orthorhombic ZnHg$_2$PbTe$_2$S$_2$ [Pmm2] | optB88-vdW | volume of the unit cell 258.6 Å³ | number of atoms in the cell 8 | volume per atom 32.32 Å³
Mg4Zn2S3Te3 [P3m1] | HSE06 hybrid DFT | cell volume V (Z = 1) 317.9 Å³
hexagonal bismuth iodide (BiI) [P6$_3$/mmc] | PBE+D3(BJ) | unit cell volume 184.2 Å³ | number of formula units Z 2
Ag2WSe4 [I-42m] | r²SCAN+rVV10 | cell volume V (14 atoms) 372.5 Å³
δ-Ni$_2$Al$_3$ | GAM | unit cell volume 68.66 Å³ | number of atoms in the cell 5
trigonal NbHf$_2$CN$_2$ [P3m1] | PET-OMat-S (machine-learned potential) | unit cell volume 70.23 Å³ | number of atoms in the cell 6
TiV5N3 [Cm] | r2SCAN meta-GGA | unit cell volume 190.6 Å³ | number of formula units Z 2
cubic ordered Ba$_{0.5}$Sr$_{0.5}$TiO$_3$ [Fm$\bar{3}$m] | AM05 | unit cell volume 491.8 Å³ | number of atoms in the cell 40
baryte (BaSO$_4$) | HSE06 hybrid DFT | unit-cell volume 353.3 Å³ | number of atoms in the cell 24
monoclinic Zr$_4$LaSr$_3$AsO$_{11}$ [P2$_1$] | r2SCAN meta-GGA | unit cell volume (Z = 2) 611.2 Å³
fcc Ir [Fm-3m] | revTPSS | cell volume (4 atoms) 56.28 Å³ | volume per atom 14.07 Å³
orthorhombic silver lanthanum iodide (AgLaI$_4$) [Pmc2$_1$] | PET-MAD-S 1.6 (machine-learned potential) | volume of the conventional unit cell 475.5 Å³ | number of formula units Z 2